NbWAl10 in R-3 by PET-OMat-S (machine-learned potential) => volume of the conventional unit cell (hexagonal axes) 571.1 Å³, number of formula units Z 3
cubic BaZr3 in #225 by PBE+SOC => unit-cell volume 424.2 Å³, number of formula units Z 4
monoclinic Na2UHf2Te6 in #12 by r²SCAN+rVV10 => unit cell volume 681.3 Å³, number of atoms in the cell 22, volume per atom 30.97 Å³
orthorhombic NaLiCrO4 in #63 by PBE => cell volume V 365.4 Å³, number of formula units Z 4
tetragonal ZnTiN2 in #122 by MS1 => volume of the unit cell (16 atoms) 193.7 Å³
monoclinic Cu3InRh2O6 in #12 by LDA => unit cell volume 283.9 Å³, number of formula units Z 2
monoclinic CaNb2N4 in #13 by r²SCAN+rVV10 => volume of the unit cell (14 atoms) 192.8 Å³
orthorhombic SrMgF4 in #36 by PBE => unit cell volume (Z = 4) 334.9 Å³
orthorhombic CsMgZn3As3 in #25 by r²SCAN => unit cell volume 192.9 Å³, number of formula units Z 1
Ni6ZnAl3 in P21/m by r²SCAN => unit cell volume 228.2 Å³, number of formula units Z 2
orthorhombic MnWB4 in #71 by PET-OMat-S (machine-learned potential) => unit cell volume (12 atoms) 100.6 Å³, volume per atom 8.381 Å³
trigonal Sc3BN4 in #156 by PET-OMat-S (machine-learned potential) => cell volume (Z = 1) 101.8 Å³